DFT results

compound & symmetry & theory & states at the Fermi level [per eV per atom] \\
\hline
Fe5Te4 & C2/m & r2SCAN meta-GGA & 0.38 \\